First-principles data

* C14H10O6U (C2/m): r2SCAN+rVV10 nearest neighbours (H–C) 1.08 Å, nearest neighbours (C–O) 1.27 Å, nearest neighbours (C–C) 1.39 Å, nearest neighbours (U–O) 1.78 Å
* La4O4Se2S (Amm2), electrons: r2SCAN + spin-orbit coupling Seebeck coefficient at 900 K (doping 1e+18 per cm³) -661 μV/K, Seebeck coefficient at 900 K (doping 1e+19 per cm³) -463 μV/K, Seebeck coefficient at 900 K (doping 1e+20 per cm³) -271 μV/K, Seebeck coefficient at 900 K (doping 1e+21 per cm³) -101 μV/K
* GaPuF6 (R-3m): r2SCAN shifted to the HSE06 gap refractive index at 589 nm (across c) 1.41, refractive index at 589 nm (along c) 1.42
* Ti4Ni2P3 (Amm2): DFT-r2SCAN elastic constant (C44) 120 GPa, elastic constant (C55) 139 GPa, elastic constant (C66) 132 GPa
* SrIn12O19 (P63/mmc): G0W0 with the Bethe-Salpeter equation (from r2SCAN) calculated optical gap by G0W0 and the Bethe-Salpeter equation 1.99 eV, energy of the lowest direct exciton by G0W0 and the Bethe-Salpeter equation 2.06 eV, binding energy of the lowest singlet exciton on G0W0's levels 0.17 eV
* Sc3Ni2Ge4 (C2/m): DFT-r2SCAN field gradient Vzz (Ni) 1.24 ×10²¹ V/m², field gradient's asymmetry (Ni) 0.23, quadrupole coupling size (Ni) 4.86 MHz, highest NQR line (Ni) 2.45 MHz
* Cu2Al2Se3S (C2): DFT-r2SCAN (remark: signs depend on the cell's orientation) second-harmonic coefficient (d22) 3.83 pm/V
* Ti5AuGa2 (I4/mcm): DFT-r2SCAN resistivity times mean free path along worst axis 39.1 ×10⁻¹⁶ Ω m²